Simulation summary

Mn₄Pd₈MgZnBi₂ [C2/m, No. 12] by PBEsol (remark: without LO-TO splitting) => maximum zone-center phonon frequency (no LO-TO splitting) 302 cm-1
SrHgSn [P6₃mc, No. 186] by r2SCAN => ΔEf -0.64 eV per atom
Pt3S2 [P-3m1] by r2SCAN+rVV10 => total magnetic moment per atom 0.00 μ_B/atom
I-42d CuGaS2(101) on R-3m Ba3V2O8(01-12) by r2SCAN+rVV10 with HSE06 band edges => Ev(CuGaS₂) - Ev(Ba₃V₂O₈) 2.65 eV, Ec(CuGaS₂) - Ec(Ba₃V₂O₈) -0.509 eV